Simulation summary

At the r2SCAN meta-GGA level, calcium orthotellurate (P21/c) shows an average linear CTE at 100 K of 3.9 ppm/K, an average linear CTE at 200 K of 7.4 ppm/K, an average linear CTE at room temperature of 9.0 ppm/K, an average linear CTE at 400 K of 9.9 ppm/K, an average linear CTE at 500 K of 10.3 ppm/K and an average linear CTE at 700 K of 10.7 ppm/K.

At the r2SCAN meta-GGA level, FeB-type manganese monoboride shows an average linear CTE at 100 K of 1.9 ppm/K, an average linear CTE at 200 K of 5.1 ppm/K, an average linear CTE at room temperature of 7.1 ppm/K, an average linear CTE at 400 K of 8.1 ppm/K, an average linear CTE at 500 K of 8.7 ppm/K and an average linear CTE at 700 K of 9.4 ppm/K.